Crystal; Symmetry; Case; Functional; Remark; Result; experimental value
ScY2GaN4; No. 65; -; SevenNet-l3i5 (machine-learned potential); -; "shear modulus (Hill average) 90.11 GPa; Young's modulus (Hill average) 228.4 GPa; Poisson's ratio (Hill average) 0.267; longitudinal speed of sound in a polycrystal 7.171 km/s; transverse speed of sound in a polycrystal 4.043 km/s; elastic Debye temperature 567.7 K"; -
MnGa; R-3m; -; r²SCAN; -; net magnetic moment 0.00 μB/atom; -
NiAs-type MgSe; -; (0001) biaxial strain, ε = +2%; WC; -; volume 21.0 Å³/atom; -
In8As7Sb; P-4m2; +3.6% biaxial strain in the (001) plane; GFN1-xTB (tight binding); -; "energy relative to the unstrained cell 7.838 meV/atom; mean in-plane stress, positive in tension 1.207 GPa"; -
CrP3O9; P-6c2; -; r2SCAN+U; -; "elastic constant (C11) 123 GPa; elastic constant (C12) 16.6 GPa; elastic constant (C13) 31.9 GPa; elastic constant (C33) 141 GPa; elastic constant (C44) 5.1 GPa"; -
V2Co2Rh; No. 127; -; r²SCAN; -; "states at the Fermi level per eV per atom of its element (V 3d) 0.66; states at the Fermi level per eV per atom of its element (Co 3d) 0.55; states at the Fermi level per eV per atom of its element (Rh 4d) 0.53"; -
YPt2P2; No. 139; spin polarisation off; r2SCAN+rVV10; -; "density 10.77 g/cm³; cohesive energy 5.64 eV/atom; states at Fermi level 0.286 per eV per atom"; -
CaSnS2; P21/m; holes; r2SCAN+SOC; The undoped crystal's own electrons and holes change the coefficient by 10 μV/K or more up to 10¹⁸ per cm³ at 900 K, and the second set's often at heavier doping and lower temperature too. Those values hang on the gap, and on giving electrons and holes the same relaxation time. r2SCAN usually makes a gap too narrow. HSE06 gives these bands a gap of 0.81 eV; "Seebeck coefficient at 900 K (doping 1e+18 per cm³) 337 μV/K; Seebeck coefficient at 900 K (doping 1e+19 per cm³) 286 μV/K; Seebeck coefficient at 900 K (doping 1e+20 per cm³) 124 μV/K"; -
CuGaI4; No. 82; calculated at 300 K; r2SCAN+rVV10; -; "median free path (heat carriers) 15 nm; median speed (heat carriers) 1.3 km/s; median lifetime (heat carriers) 11 ps"; -
Mg3NbSbO8; No. 160; -; OFR2; -; volume 11.8 Å³/atom; -
C14H20N2O2S; No. 2; -; r2SCAN+rVV10; -; "field gradient Vzz (S) 1.37 ×10²¹ V/m²; field gradient's asymmetry (S) 0.50; quadrupole coupling size (S) 2.30 MHz; highest NQR line (S) 1.20 MHz"; -
Cs2AgNbS4; No. 70; -; r2SCAN+rVV10 shifted to the HSE06 gap; -; "onset of direct absorption at 1 per μm 3.29 eV; calculated onset above band gap 0.11 eV; onset of direct absorption at 10 per μm 3.50 eV; direct absorption at 589 nm 0.00 per μm; efficiency of an ideal solar cell 0.5 μm thick by direct absorption 2.3 %"; -
hexagonal Y2Co17; -; -; r²SCAN; -; calculated band gap 0.00 eV; Y2Co17 (Th2Zn17 type, R-3m): band gap = 0 eV (metallic, no gap)
K3SmTb2S6; No. 12; -; r2SCAN+rVV10; -; "mean Bader charge (K) 0.80 e; mean Bader charge (Sm) 1.95 e; mean Bader charge (Tb) 1.96 e; mean Bader charge (S) -1.38 e"; -
BaSrZnO3; No. 63; -; r2SCAN shifted to the HSE06 gap; -; "refractive index at 589 nm (along a) 1.94; refractive index at 589 nm (along b) 1.90; refractive index at 589 nm (along c) 1.88"; -
MnIr4Al3; No. 47; -; r²SCAN; -; "mean Bader charge (Mn) 0.96 e; mean Bader charge (Ir) -1.94 e; mean Bader charge (Al) 2.27 e"; -
CaLaFeTaO6; Pc; at 300 K; r2SCAN+U; -; "lattice thermal conductivity 2.9 W/(m K); isotopically pure lattice thermal conductivity 2.9 W/(m K); lattice thermal conductivity in 100 nm grains 2.2 W/(m K); lattice thermal diffusivity 1.1 mm²/s; isochoric heat capacity 2.66 MJ/(m³ K); heat capacity weighted anharmonic linewidth percent of frequency 3.0"; -
amorphous La32Nb28Zr28Bi12 oxide; -; -; r2SCAN+rVV10; a learned potential made the glass; "mean Born charge (Bi) 4.09 e; mean Born charge (La) 4.36 e; mean Born charge (Nb) 5.67 e; mean Born charge (O) -2.57 e; mean Born charge (Zr) 5.16 e"; -
HfTaONSe2; No. 4; -; r2SCAN+rVV10; -; volume 15.7 Å³/atom; -
Co2Cu5; No. 12; (100) surface plane, 12.3 Å slab; optPBE-vdW; -; work function 4.84 eV; -
Ni6Ga3GeAs2; Pmn21; -; r²SCAN; -; "shear modulus 62.5 GPa; Young's modulus 164 GPa"; -
K4P2Se6·4H2O; No. 64; -; r²SCAN; -; calculated band gap 2.38 eV; -
ScHf2; No. 15; -; r²SCAN; -; "elastic constant (C44) 57.0 GPa; elastic constant (C55) 57.3 GPa; elastic constant (C66) 55.2 GPa; elastic constant (C15) -0.8 GPa; elastic constant (C25) -0.1 GPa; elastic constant (C35) -0.5 GPa"; -
Mn2Pd8Sb; No. 12; 121Sb Mössbauer parameters; r²SCAN; -; "isomer shift against InSb (Sb) 1.36 mm/s; quadrupole coupling (Sb) 3.66 mm/s; field gradient Vzz (Sb) -8.34 ×10²¹ V/m²; field gradient's asymmetry (Sb) 0.01"; -
Nb2IrS6; No. 12; -; r2SCAN+rVV10; -; "reflectance (450 nm) 38 %; reflectance (550 nm) 35 %; reflectance (633 nm) 31 %; reflectance (650 nm) 30 %"; -
Pm-3m TbHg(110) on R-3m Sr3P2O8(01-12), fit 2; -; -; r2SCAN+rVV10; -; "shortest distance across 2.26 Å; interface dipole 1.70 eV"; -
RbK2TlCl4; No. 10; -; vdW-DF-cx; -; lowest optical phonon at the zone centre (negative if imaginary) 34.94 cm⁻¹; -
CaHf3Zr2N6; No. 12; -; r²SCAN; -; volume 12.1 Å³/atom; -
CsOsF6; R-3m; -; r²SCAN; -; formation energy -2.43 eV/atom; -
Y6CN2; No. 12; neutral missing C atom (VC), at the C-rich extreme; r2SCAN+rVV10; -; "unrelaxed formation energy 1.85 eV; change of net moment 1.2 μB"; -
PtPdSi4; No. 123; -; r²SCAN; -; lowest optical phonon at the zone centre (negative if imaginary) 86.41 cm⁻¹; -
Sn(100)/MgTiO3(10−14) (ilmenite type) interface; -; -; r2SCAN+rVV10; this method failed a lab check: a work of adhesion's change between two substrates; "work of separation 0.49 J/m²; work of adhesion (at most twice the metal's surface energy) 0.49 J/m²; contact angle 100 degrees"; -